Simulation summary

| formula | symmetry | case | functional | result |
|---|---|---|---|---|
| AuLaSb2 | P4/nmm | - | HSE06, corrected for spin-orbit coupling | formation energy -0.90 eV/atom |
| Pd2Co | Immm | (001) in-plane biaxial strain of +2.25% | PBEsol+DMFT | largest lasting moment of a d shell in the paramagnet 1.889 μB; largest instantaneous moment of a d shell 1.996 μB |
| NbRb7As4 | Pmn2_1 | - | r²SCAN+rVV10 | hole mass (along a) 1.5 m_e; hole mass (along b) 2.3 m_e; hole mass (along c) 4.9 m_e |
| BiIn2Se | R-3m | - | optB86b-vdW | density of states within about 0.2 eV of the Fermi level 0.444 states/eV per atom; mean Fermi velocity 8.326 10⁵ m/s |
| InAgTeSe | Cc | conduction-band electrons | HSE06+SOC | Seebeck coefficient at 900 K (doping 1e+18 per cm³) -340 μV/K; Seebeck coefficient at 900 K (doping 1e+19 per cm³) -166 μV/K |
| CuZr2Si4 | Cmcm | - | DFT-r2SCAN | unscreened plasma energy of free electrons 3.36 eV; least unscreened plasma energy over polarisations 2.11 eV; lowest plasmon 18.38 eV; sunlight absorbed by an opaque piece 45 %; daylight through a 10 nm film 20 %; width of hyperbolic range 0.00 eV |
| Zr3YC2S2 | P3m1 | - | DFT-r2SCAN | states at the Fermi level per eV per atom of its element (Y 4d) 0.59; states at the Fermi level per eV per atom of its element (Zr 4d) 0.66; states at the Fermi level per eV per atom of its element (C 2p) 0.066; states at the Fermi level per eV per atom of its element (S 3p) 0.051 |
| RbK3Na2Br6 | C2/m | - | r²SCAN+rVV10 | mean electron effective mass 0.38 m_e |
| Co4Fe3 | I4/mmm | neutral interstitial C atom (C_i), supercell size: 35 atoms, chemical potential limit: Fe-rich | PET-OMat-S (machine-learned potential) | formation energy 1.28 eV |
| RhNiCaO4 | C2/c | - | r²SCAN+U | elastic constant (C46) -5.8 GPa |
| CuPd14W | P4/mmm | - | DFT-r2SCAN | reflectance (450 nm) 64 %; reflectance (550 nm) 69 %; reflectance (633 nm) 72 %; reflectance (650 nm) 72 % |
| CsGeClF2 | P2_1/m | - | r²SCAN+rVV10 | quadrupole coupling size (Ge) 81.5 MHz; highest NQR line (Ge) 13.5 MHz; field gradient Vzz (Cl) 11.5 ×10²¹ V/m²; field gradient's asymmetry (Cl) 0.01; quadrupole coupling size (Cl) 22.8 MHz; highest NQR line (Cl) 11.4 MHz |